We ran DFT (r2SCAN) on Ge1 Li2 Pu1 Se4 (space group P2/m, monoclinic) and found that its separation of the two highest valence bands in the VBM spin channel is 0.00 eV.

We ran DFT (r2SCAN) on TlCu2O2 (space group Imma) and found that its separation of the two highest valence bands in the VBM spin channel is 0.01 eV.